When BeCN2 [Cm] is calculated with r2SCAN+rVV10, the unit-cell volume is 359.6 Å³ and the number of atoms in the cell is 40.
We ran DFT-r2SCAN on AlRu4Ti3 [Fmmm] and found that its unit-cell volume is 451.6 Å³, its number of formula units Z is 4 and its volume per atom is 14.11 Å³.